DFT results

FNTh (R-3m); DFT-r2SCAN; zz component of the Th electric-field-gradient tensor in its principal axis system 8.18 ×10²¹ V/m²; quadrupole asymmetry parameter for thorium 0.00; magnitude of e²qQ/h at the Th site 615 MHz; highest Th NQR frequency 185 MHz; zz component of the N electric-field-gradient tensor in its principal axis system -0.185 ×10²¹ V/m²; quadrupole asymmetry parameter for nitrogen 0.00
CaIrNi4 (Cmmm); DFT-r2SCAN; zz component of the Ca electric-field-gradient tensor in its principal axis system -1.92 ×10²¹ V/m²; quadrupole asymmetry parameter for calcium 0.96; magnitude of e²qQ/h at the Ca site 1.89 MHz; highest Ca NQR frequency 0.366 MHz
GaNi4Pu2Si3 (P-4m2); DFT-r2SCAN; zz component of the Ga electric-field-gradient tensor in its principal axis system -5.06 ×10²¹ V/m²; quadrupole asymmetry parameter for gallium 0.08; magnitude of e²qQ/h at the Ga site 20.9 MHz; highest Ga NQR frequency 10.5 MHz
β-P2W; DFT-r2SCAN; zz component of the W electric-field-gradient tensor in its principal axis system 15.1 ×10²¹ V/m²; quadrupole asymmetry parameter for tungsten 0.87
matlockite-type ClOY; DFT-r2SCAN; zz component of the Cl electric-field-gradient tensor in its principal axis system -0.80 ×10²¹ V/m²; quadrupole asymmetry parameter for chlorine 0.00; magnitude of e²qQ/h at the Cl site 1.57 MHz; highest Cl NQR frequency 0.786 MHz
Rb2ZrCl4F2 (C2/m); r²SCAN+rVV10; zz component of the F electric-field-gradient tensor in its principal axis system 1.56 ×10²¹ V/m²; quadrupole asymmetry parameter for fluorine 0.89
Au2BaIn2 (C2/m); DFT-r2SCAN; zz component of the Ba electric-field-gradient tensor in its principal axis system -6.87 ×10²¹ V/m²; quadrupole asymmetry parameter for barium 0.24; magnitude of e²qQ/h at the Ba site 39.2 MHz; highest Ba NQR frequency 19.8 MHz; zz component of the In electric-field-gradient tensor in its principal axis system 3.31 ×10²¹ V/m²; quadrupole asymmetry parameter for indium 0.35
Ag5MgS4 (Immm); DFT-r2SCAN; zz component of the Mg electric-field-gradient tensor in its principal axis system 0.79 ×10²¹ V/m²; quadrupole asymmetry parameter for magnesium 0.80; magnitude of e²qQ/h at the Mg site 3.79 MHz; highest Mg NQR frequency 1.04 MHz